| formula | space group | case | method | remark | result |
|---|---|---|---|---|---|
| β-HgS | - | F(S) | r2SCAN+rVV10 with HSE06 band edges | - | transition level ε(0/+) measured from the VBM 0.39 eV; transition level ε(0/+) measured down from the CBM 0.00 eV |
| PtMo3Nb4 | Pmmm | - | HSE06 | - | lowest optical-branch frequency at the BZ center (negative for an imaginary mode) 98.51 cm-1 |
| Na2SiSe4 | C2/m | - | r2SCAN+rVV10 | - | E_hull 68 meV per atom; E_coh 3.35 eV atom⁻¹; density 3.52 g/cm³ |
| C12H28Br12Cu6N4Pb | R-3 | - | r2SCAN+SOC | - | spin splitting of the valence band 0.00 meV; spin-splitting coefficient αVB 0.00 eV Å; conduction-band spin splitting 0.00 meV; coefficient α of the linear-in-k spin splitting in the conduction band 0.00 eV Å |
| WSrON2 | Pca21 | - | r2SCAN | - | enthalpy of formation -1.60 eV atom⁻¹ |
| Sc2PO | R-3m | - | r2SCAN | - | Drude plasma energy ħΩ_p 4.74 eV; vF,rms 6.04 ×10⁵ m/s; ρλ 13.7 ×10⁻¹⁶ Ω m²; lowest free-carrier plasma energy 4.39 eV; maximum plasma energy ħω_p 5.38 eV; ρ × λ (best axis) 11.4 ×10⁻¹⁶ Ω m² |
| ZnAuPtNi | P4/mmm | nonmagnetic calculation | r2SCAN | - | cell volume per atom 14.1 Å^3/atom |
| Co4HfGe6 | I-42m | - | vdW-DF2 | - | average DOS within approximately ±0.4 eV of the Fermi level 0.524 states/eV per atom |
| Mn2Zr2C3 | C2/m | - | r2SCAN+SOC | - | magnetic anisotropy constant K 0.36 MJ/m³; magnetic anisotropy energy (MAE) 0.097 meV per magnetic atom |
| CaScGa2 | Amm2 | - | r2SCAN | - | Ca 3d PDOS at EF (states/eV/Ca atom) 0.23; Sc 3d PDOS at EF (states/eV/Sc atom) 0.71; Ga 4s PDOS at EF (states/eV/Ga atom) 0.008; Ga 4p PDOS at EF (states/eV/Ga atom) 0.35 |
| NbRb2O3F | - | (100)-cut slab, about 10 Å thick, with cesium in place of the outermost rubidium | r2SCAN | - | ionization energy 3.52 eV |
| TaScMg2O6 | R3 | (0001) biaxial strain, ε = +0.75% | LMBJ | - | theoretical electronic band gap 5.81 eV |
| CuRb4Si2O7 | P-1 | - | r2SCAN shifted to the HSE06 gap | - | n at 589 nm along the indicatrix axis 35° from the crystallographic c axis 1.55; refractive index at 589 nm in a direction 24° from the a axis 1.57; refractive index at 589 nm in a direction 49° from the b axis 1.64 |
| KHTeOF4 | P21 | - | r2SCAN | - | maximum harvesting FOM (e31,f)²/(ε_0ε_r) 1.1 GPa |
| cubic EuF2(110) | - | terminated by half a plane of EuF2, with EuF2 beneath | r2SCAN | - | out-of-plane displacement of outer europium atoms (positive away from the slab centre) -0.16 angstrom; out-of-plane displacement of outer fluorine atoms (positive away from the slab centre) -0.13 angstrom |
| BiInAu3 | P3m1 | biaxially strained by +3% in the (0001) plane, cell otherwise fixed | OFR2 | - | average DOS within approximately ±0.2 eV of the Fermi level 0.345 states/eV per atom; mean in-plane stress σ∥ (positive = tensile) 4.780 GPa |
| Ba8Au4AsP3 | Pm-3m | temperature: 600, bands: hse06, carriers: holes, doping: 19 | perturbation theory (r2SCAN) | - | AMSET input high-frequency relative permittivity 15.1 |
| Cu4ZrHf2Si4 | Immm | - | r2SCAN | - | Hf 5d PDOS at EF (states/eV/Hf atom) 0.95; Zr 4d PDOS at EF (states/eV/Zr atom) 1.05; Cu 3d PDOS at EF (states/eV/Cu atom) 0.096; Si 3p PDOS at EF (states/eV/Si atom) 0.13 |
| GaSrRbF6 | P312 | - | r2SCAN shifted to the HSE06 gap | - | refractive index n (λ → ∞) 1.37; ε∞ 1.89; index of refraction n for 589 nm light 1.38; Δn (long-wavelength limit) 0.016; double refraction for 589 nm light 0.017; Abbe number 100 |
| NiLaBaO4 | I4mm | - | r2SCAN | - | Weiss temperature 697 K |
| K3Y2NpS6 | C2/m | - | r2SCAN+rVV10 | - | E_hull 2 meV per atom; E_coh 5.02 eV atom⁻¹; density 3.85 g/cm³; spin-orbit-corrected formation energy per atom -2.100 eV atom⁻¹ |
| CuMgLaP2 | P3m1 | - | r2SCAN | - | upper limit of the phonon spectrum 405 cm-1; frequency of the highest longitudinal optical (LO) mode at the Γ point 403 cm-1; first moment of the normalized phonon density of states 195 cm-1; Debye characteristic temperature from the first moment of the phonon spectrum 375 K; maximum phonon gap 8 cm-1; zero-point energy (ZPE) 36.3 meV per atom |
| MoErO4F | P21/c | S(F) | r2SCAN with HSE06 band edges | further charges may be stable; 4f levels left out | transition level ε(+/3+) measured from the VBM 2.35 eV; transition level ε(+/3+) measured down from the CBM 2.89 eV |
| In3La12Ca | P4/mmm | - | r2SCAN | - | elastic constant C11 43.1 GPa; elastic constant C12 19.8 GPa; elastic constant C13 23.4 GPa; elastic constant C33 47.6 GPa; elastic constant C44 21.2 GPa; elastic constant C66 23.1 GPa |
| NiTmGe3 | Cmmm | - | r2SCAN | - | nearest-neighbour bond length d(Ni–Ge) 2.26 angstrom; nearest-neighbour bond length d(Tm–Ge) 3.04 angstrom |
| 2H-TaSe2 | - | V(Se) migration, ion charge: -2, path: the easiest | r2SCAN+rVV10 on a learned potential's paths | - | E_mig 1.50 eV |
| GaIrGe2 | Cmcm | - | r2SCAN | - | modulus of elasticity in shear 65.3 GPa; modulus of elasticity 169 GPa; Poisson's ratio 0.30; density 10.2 g/cm³; hydrostatic bulk modulus 139 GPa; A^U 0.51 |
| InZnON | Pca21 | - | r2SCAN | - | electron Fröhlich coupling constant 0.279; polaron binding energy E_pol (electron) 19 meV; effective mass of the electron polaron 0.089 m₀; Fröhlich electron-phonon coupling parameter for holes 1.22; polaron binding energy for holes 83 meV |
| C29H32N4O4 | I-4 | - | r2SCAN+rVV10 shifted to the HSE06 gap | - | refractive index n (λ → ∞) 1.74; ε∞ 3.02; index of refraction n for 589 nm light 1.79; Δn (long-wavelength limit) 0.087; double refraction for 589 nm light 0.100; Abbe number 19 |
| Au3SrBa7 | P3m1 | - | r2SCAN+rVV10 | - | theoretical band-gap energy (incl. SOC) 0.00 eV |
| BiTm2Tl3Se6 | C2/m | - | r2SCAN+rVV10 | - | hole effective mass at 3° from the normal to the ab plane 0.21 m₀; hole effective mass at 3° from the a axis 0.49 m₀; hole eff. mass (b direction) 0.51 m₀ |
| antifluorite K2Te | - | lattice parameters and atomic positions from r2SCAN+rVV10 | G0W0 from r2SCAN | - | theoretical min. direct gap 4.05 eV |